DFT-r2SCAN run on ScAg3Hg2 (space group #189) finished: volume of the conventional unit cell = 114.7 Å³, number of formula units Z = 1
PET-OMat-S (machine-learned potential) run on YMnNiGe2 (space group #22) finished: volume of the conventional unit cell = 336.6 Å³, number of formula units Z = 4
DFT-PBEsol run on TiHf2VO8 (space group #3) finished: volume of the conventional unit cell (Z = 1) = 148.5 Å³
DFT-PBE run on MgZn5O6 (space group #164) finished: volume of the conventional unit cell (Z = 1) = 121.2 Å³, volume per atom = 10.10 Å³
r2SCAN+rVV10 run on KTlO2 (space group #166) finished: volume of the conventional unit cell (hexagonal axes) = 185.6 Å³, number of atoms in the cell = 12
bond-order (force field) run on Cd3Se2Te (space group P3m1) finished: volume of the conventional unit cell (6 atoms) = 177.3 Å³, volume per atom = 29.55 Å³
r2SCAN+rVV10 run on CsPaSe3 (space group #221) finished: volume of the conventional unit cell (Z = 1) = 165.9 Å³
r2SCAN+rVV10 run on FeTaTe2 (space group P21/c) finished: volume of the conventional unit cell = 376.6 Å³, number of atoms in the cell = 16
DFT-PBEsol run on K5CuBi2 (space group R-3m) finished: volume of the conventional unit cell (hexagonal axes) = 879.0 Å³, number of formula units Z = 3
PET-OMat-S (machine-learned potential) run on Ti6RuTeSe (space group P-62c) finished: volume of the conventional unit cell (18 atoms) = 308.4 Å³
DFT (LDA) run on Cs2VF4 (space group #139) finished: volume of the conventional unit cell = 241.9 Å³, number of atoms in the cell = 14
PET-OMat-S (machine-learned potential) run on La2NiO4 (space group #69) finished: volume of the conventional unit cell = 410.6 Å³, number of atoms in the cell = 28
DFT-PBEsol run on PtAl3 (space group #164) finished: volume of the conventional unit cell (4 atoms) = 62.34 Å³, volume per atom = 15.58 Å³
DFT-r2SCAN run on TaCrZn (space group R-3m) finished: volume of the conventional unit cell (hexagonal axes) = 776.0 Å³, number of atoms in the cell = 54
DFT-r2SCAN run on Dy2CrO6 (space group #15) finished: volume of the conventional unit cell (Z = 4) = 437.8 Å³
r2SCAN+U+rVV10 run on Cs2LiTiCl6 (space group Immm) finished: volume of the conventional unit cell = 516.2 Å³, number of atoms in the cell = 20